Computed values

We ran PBEsol+DMFT on CoPt₂ intermetallic (I4₁/amd) and found that its γ is 63.48 mJ/(mol K²).
When Sc₃TiCo₈ intermetallic (R3m) is calculated with r2SCAN meta-GGA, the E_hull is 21 meV per atom, the cohesive energy is 4.80 eV/atom, the N(EF) is 0.97 per eV per atom, the bare linear specific-heat coefficient γb is 27.5 mJ/(mol K²) and the ρ_calc is 6.78 g/cm³.
When Ta₂WMo₈ intermetallic (C2/m) is calculated with r2SCAN meta-GGA, the E_hull is 24 meV per atom, the cohesive energy is 6.35 eV/atom, the N(EF) is 0.46 per eV per atom, the bare linear specific-heat coefficient γb is 11.8 mJ/(mol K²), the ρ_calc is 12.37 g/cm³ and the formation energy E_f calculated with spin–orbit coupling (SOC) is -0.083 eV/atom.
When La₃Ru₂Al₃ intermetallic (C2/m) is calculated with r2SCAN meta-GGA, the E_hull is 75 meV per atom, the cohesive energy is 4.87 eV/atom, the N(EF) is 0.50 per eV per atom, the bare linear specific-heat coefficient γb is 9.52 mJ/(mol K²) and the ρ_calc is 6.09 g/cm³.
When fluorite-type Al₂Pt (Fm3̄m) is calculated with DFT (PBEsol), the average linear CTE at 300 K is 8.082 10⁻⁶/K, the Grüneisen parameter at 300 K is 1.525, the Cp (300 K) is 69.60 J/(mol K) and the S(298.15 K) is 87.84 J/(mol K).
When AgScZrS₄ (silver scandium zirconium sulfide) (Imma) is calculated with r2SCAN meta-GGA, the S_vib at 50 K is 23.8 J/(mol K), the S_vib at 100 K is 70.0 J/(mol K), the S_vib at 200 K is 153.3 J/(mol K), the S_vib at 298 K is 214.2 J/(mol K), the S_vib at 600 K is 330.4 J/(mol K) and the S_vib at 1000 K is 417.9 J/(mol K).
When TiNb₂Mo₆ intermetallic (P1̄) is calculated with r2SCAN meta-GGA, the E_hull is 44 meV per atom, the cohesive energy is 5.80 eV/atom, the N(EF) is 0.60 per eV per atom, the bare linear specific-heat coefficient γb is 12.78 mJ/(mol K²) and the ρ_calc is 9.27 g/cm³.
We ran PBEsol+DMFT on VZnGa intermetallic (P6₃/mmc) (external pressure of 3 GPa) and found that its γ is 26.595 mJ/(mol K²).
We ran r2SCAN meta-GGA on L12 Pt₃Mn and found that its E_hull is 0.0 meV per atom, its cohesive energy is 5.58 eV/atom, its N(EF) is 0.72 per eV per atom, its bare linear specific-heat coefficient γb is 6.80 mJ/(mol K²), its ρ_calc is 17.8 g/cm³ and its formation energy E_f calculated with spin–orbit coupling (SOC) is -0.492 eV/atom.
We ran r2SCAN+rVV10 on RbBi₄S₆ (rubidium bismuth sulfide) (Cmcm) and found that its E_hull is 52 meV per atom, its cohesive energy is 3.25 eV/atom, its N(EF) is 0.16 per eV per atom, its bare linear specific-heat coefficient γb is 4.1 mJ/(mol K²), its ρ_calc is 6.26 g/cm³ and its formation energy E_f calculated with spin–orbit coupling (SOC) is -0.492 eV/atom.
We ran r2SCAN meta-GGA on YPd₉Ag₂ intermetallic (P4/mmm) and found that its E_hull is 18 meV per atom, its cohesive energy is 4.20 eV/atom, its N(EF) is 0.87 per eV per atom, its bare linear specific-heat coefficient γb is 24.6 mJ/(mol K²) and its ρ_calc is 10.89 g/cm³.
When Ge₂₄Sb₃₇Se₃₉ glass (at.%) is calculated with r2SCAN+rVV10 (remark: a learned potential made the glass), the vibrational entropy S_vib at 300 K is 5.16 k_B per atom and the zero-point energy (ZPE) is 23.8 meV per atom.
When Y3Mg3PtAu2 (P-62m) is calculated with r2SCAN meta-GGA, the E_hull is 10 meV per atom, the cohesive energy is 4.16 eV/atom, the N(EF) is 0.84 per eV per atom, the bare linear specific-heat coefficient γb is 17.82 mJ/(mol K²), the ρ_calc is 7.71 g/cm³ and the formation energy E_f calculated with spin–orbit coupling (SOC) is -0.838 eV/atom.
We ran r2SCAN meta-GGA on Ti2Ni-type CoHf₂ and found that its E_hull is 85 meV per atom, its cohesive energy is 6.01 eV/atom, its N(EF) is 0.80 per eV per atom, its bare linear specific-heat coefficient γb is 5.67 mJ/(mol K²), its ρ_calc is 12.91 g/cm³ and its formation energy E_f calculated with spin–orbit coupling (SOC) is -0.200 eV/atom.
We ran r2SCAN+U on BaNiS₂O₈ (C2/m) and found that its molar heat capacity at constant volume at 50 K is 44 J/(mol K), its molar heat capacity at constant volume at 100 K is 97 J/(mol K), its molar heat capacity at constant volume at 200 K is 158 J/(mol K), its molar heat capacity at constant volume at 298 K is 198 J/(mol K), its molar heat capacity at constant volume at 600 K is 258 J/(mol K) and its molar heat capacity at constant volume at 1000 K is 282 J/(mol K).
When Ni₂ZnSn₄ intermetallic (C2/m) is calculated with PBEsol+DMFT, the γ is 6.671 mJ/(mol K²).
When BiScSe3 (R3m) is calculated with r2SCAN+rVV10, the S_vib at 50 K is 29.0 J/(mol K), the S_vib at 100 K is 78.0 J/(mol K), the S_vib at 200 K is 150.5 J/(mol K), the S_vib at 298 K is 197.0 J/(mol K), the S_vib at 600 K is 282.5 J/(mol K) and the S_vib at 1000 K is 346.0 J/(mol K).
When CoPt₅Zn₄ intermetallic (P4/mmm) is calculated with PBEsol+DMFT, the γ is 59.11 mJ/(mol K²).
When TaRh intermetallic (P4/mmm) is calculated with r2SCAN meta-GGA, the S(298.15 K) is 76.28 J/(mol K).
We ran r2SCAN meta-GGA on BaLaAlO₄ (barium lanthanum aluminum oxide) (P2₁2₁2₁) and found that its molar heat capacity at constant volume at 50 K is 30.8 J/(mol K), its molar heat capacity at constant volume at 100 K is 71.4 J/(mol K), its molar heat capacity at constant volume at 200 K is 115.5 J/(mol K), its molar heat capacity at constant volume at 298 K is 138.6 J/(mol K), its molar heat capacity at constant volume at 600 K is 163.1 J/(mol K) and its molar heat capacity at constant volume at 1000 K is 170.1 J/(mol K).
In the lab, TaBiO4 (phase not stated) shows a heat capacity of 119.3 J/(mol K) (298.15 K). We ran r2SCAN meta-GGA on alpha-TaBiO₄ and found that its molar heat capacity at constant volume at 50 K is 26.4 J/(mol K), its molar heat capacity at constant volume at 100 K is 57.0 J/(mol K), its molar heat capacity at constant volume at 200 K is 97.2 J/(mol K), its molar heat capacity at constant volume at 298 K is 117.6 J/(mol K), its molar heat capacity at constant volume at 600 K is 139.2 J/(mol K) and its molar heat capacity at constant volume at 1000 K is 145.8 J/(mol K).
When VS₂ (vanadium sulfide) (R3̄m) is calculated with PBEsol+DMFT (remark: not the ground state), the γ is 8.064 mJ/(mol K²).
We ran r2SCAN+rVV10 on Nb₂NiTe₆ (niobium nickel telluride) (C2/m) and found that its E_hull is 45 meV per atom, its cohesive energy is 4.13 eV/atom, its N(EF) is 0.27 per eV per atom, its bare linear specific-heat coefficient γb is 5.67 mJ/(mol K²), its ρ_calc is 6.92 g/cm³ and its formation energy E_f calculated with spin–orbit coupling (SOC) is -0.401 eV/atom.
When NiIn with Zn on 6 of 12 Ni sites and Sb on 1 of 12 In sites is calculated with r2SCAN meta-GGA (remark: it fails the test of stability), the relative formation volume ΔVf/V_elements is -3.81 %, the enthalpy of formation is -0.115 eV/atom and the energy relative to the lowest-energy decomposition products is 0.077 eV/atom.